Simulation summary

r²SCAN predicts that WSrBa2O6 [C2/m] has a volume of the unit cell (20 atoms) of 318.4 Å³.

r²SCAN predicts that VTa5 [P2/m] has a unit cell volume (6 atoms) of 103.9 Å³.

r²SCAN predicts that PbTiSi [C2/c] has a unit cell volume of 262.2 Å³ and a number of atoms in the cell of 12.

PET-OMat-S (machine-learned potential) gives CoNi2Cu [P4mm] a unit-cell volume of 44.12 Å³ and a number of formula units Z of 1.

r²SCAN+rVV10 predicts that C5H4MnN2O5 [P21] has a unit cell volume of 344.4 Å³, a number of formula units Z of 2 and a volume per atom of 10.13 Å³.

rev-vdW-DF2 gives PbSiCSn [P3m1] a volume of the conventional unit cell of 167.1 Å³, a number of formula units Z of 2 and a volume per atom of 20.89 Å³.

r²SCAN predicts that FePdP [P4/nmm] has a volume of the conventional unit cell of 76.19 Å³, a number of atoms in the cell of 6 and a volume per atom of 12.70 Å³.

r²SCAN predicts that ScPS4 (scandium thiophosphate) [I-4] (remark: doubtful: it relaxed to a cell whose proportions differ from the given one's by over 8%) has a unit cell volume of 293.0 Å³ and a number of formula units Z of 2.

r²SCAN+rVV10 predicts that C14H11ClN4O2S [P-1] has a conventional cell volume (Z = 2) of 677.8 Å³.

revTPSS gives ZrMnSe2 [P-6m2] a volume of the conventional unit cell (4 atoms) of 77.72 Å³.

r²SCAN gives CdAl2O4 (cadmium aluminate) [R3m] a unit-cell volume (hexagonal axes, 42 atoms) of 454.4 Å³.

r²SCAN gives Ge3Si [P21/m] a cell volume V of 176.5 Å³ and a number of formula units Z of 2.